We ran r2SCAN0 on Sc5BN6 (P2/m, No. 10) and found that its unit cell volume is 126.5 Å³, its number of atoms in the cell is 12 and its volume per atom is 10.54 Å³.
We ran HSE06 on LiGaAs2O7 (C2) and found that its unit cell volume (22 atoms) is 249.5 Å³.
When forsterite (Mg2SiO4) (Pnma) is calculated with r2SCAN+rVV10, the unit cell volume is 285.3 Å³ and the number of formula units Z is 4.
We ran r2SCAN on Rh2Sr3Ge2 (I4/mmm, No. 139) and found that its unit cell volume (Z = 2) is 415.5 Å³.